Crystal	Space group	Theory	Volume of the unit cell [Å³]	Number of atoms in the cell
LiAsSe2	C2/m	r²SCAN	358.2	16